Computed values

| Crystal | Symmetry | Theory | Calculated band gap [eV] |
|---|---|---|---|
| BiAl(BO3)2 | C2 | HSE06 | 5.55 |
| Sr2CaSbO6 | C2/m | HSE06 | 0.29 |